Calculated properties

Within r2SCAN+D3(BJ), La2GaSbTe6 [Cm] (on the lattice of La2InSbTe6) is found to have a lowest optical phonon frequency at Γ (imaginary shown as negative) of 20.32 1/cm.
ordered TiSi0.5Sn0.5 [I-4m2] was studied in DFT (r2SCAN), where its lowest optical phonon frequency at Γ (imaginary shown as negative) equals 128.1 1/cm, its e-ph resistivity at 300 K (I ∥ ab) equals 47.54 micro-ohm cm, its phonon-limited resistivity along the c axis at 300 K equals 36.55 micro-ohm cm, its electron-phonon coupling constant λ equals 0.555 and its electron mean free path at 300 K equals 3.457 nm.
Within DFT (r2SCAN), Co3Ni [Pm-3m] is found to have a lowest optical phonon frequency at Γ (imaginary shown as negative) of 188.0 1/cm.
MgZnGeS4 [I-4] (uniaxial strain ε = +2.4% along [110]) was studied in DFT (r2SCAN), where its lowest optical phonon frequency at Γ (imaginary shown as negative) equals 108.8 1/cm, its mean electronic dielectric constant ε∞ equals 5.009 and its isotropically averaged refractive index n(λ → ∞) equals 2.238.
Within HSE12s+SOC, bismuth niobate (BiNbO4) [P2/c] (lattice fixed to that of InNbO4) is found to have a lowest optical phonon frequency at Γ (imaginary shown as negative) of 86.84 1/cm.
Na2TaBiO6 [R3] was studied in DFT (r2SCAN), where its lowest optical phonon frequency at Γ (imaginary shown as negative) equals 61.48 1/cm, its mean electronic dielectric constant ε∞ equals 5.095, its isotropically averaged refractive index n(λ → ∞) equals 2.257 and its birefringence Δn (ne − no) equals 0.027.
Within DFT (r2SCAN), strontium metatantalate (SrTa2O6) [P4/mmm] is found to have a lowest optical phonon frequency at Γ (imaginary shown as negative) of 65.18 1/cm.